{"compound": "Ca4MgS5", "space_group": "Immm", "method": "r²SCAN shifted to the HSE06 gap", "absorption threshold for vertical transitions at α = 1 μm⁻¹ [eV]": 4.40, "calculated absorption onset relative to the band gap [eV]": 0.87, "absorption threshold for vertical transitions at α = 10 μm⁻¹ [eV]": 4.57, "optical absorption coefficient for vertical transitions at a wavelength of 589 nm [per μm]": 0.00, "theoretical maximum power conversion efficiency of a 0.5 μm thick solar cell from direct absorption [%]": 0.0}